First-principles data

crystal; symmetry; theory; remark; result
ThTe; Fm-3m, no. 225; r2SCAN+rVV10; -; unit cell volume (Z = 4) 249.4 Å³
Mg5ZnO6; P2/m, no. 10; PBE; -; "unit cell volume 116.2 Å³; number of formula units Z 1; volume per atom 9.682 Å³"
Hg2P3Cl; C2/c, no. 15; HSE06; -; volume of the unit cell (Z = 4) 536.6 Å³
Sr2Zn2In2Cd3Ga; C2, no. 5; PET-OMat-S (machine-learned potential); doubtful: it relaxed to a cell whose proportions differ from the given one's by over 8%; "unit-cell volume 507.1 Å³; number of formula units Z 2"
SmPd5Cu4; Cmmm, no. 65; r²SCAN; -; conventional cell volume (20 atoms) 293.8 Å³
La3ZrO; Pm-3m, no. 221; r2SCAN+rVV10; -; conventional cell volume (Z = 1) 129.9 Å³
Sr2Ge2F; C2/m, no. 12; r²SCAN; -; conventional cell volume (20 atoms) 490.6 Å³
LiZrPdAl; P42/mmc, no. 131; rMS-RPBEl; -; "volume of the unit cell 130.9 Å³; number of formula units Z 2"
Tl2MgSiSe4; I-42m, no. 121; r2SCAN+rVV10; -; "conventional cell volume (Z = 2) 419.4 Å³; volume per atom 26.21 Å³"
RbTlPb2Cl6; R3, no. 146; HSE06; -; "cell volume (hexagonal axes, 30 atoms) 1049 Å³; volume per atom 34.95 Å³"
Hf3Zr2S10; C2/m, no. 12; PBE+D3(BJ); -; "volume of the unit cell 649.8 Å³; number of formula units Z 2"
PtPdSe2S2; P21/c, no. 14; PBE; doubtful: it relaxed to a cell whose proportions differ from the given one's by over 8%; "cell volume V (12 atoms) 284.8 Å³; volume per atom 23.73 Å³"